Calculated properties

formula  system  method  remark  standard deviation over sites of the 0/-1 transition level above the valence band edge [eV]
melt-quenched amorphous HfO2  Gd(Hf)  HSE06  this method failed its lab check; a learned potential made the glass; the carrier often lies away from the defect  0.19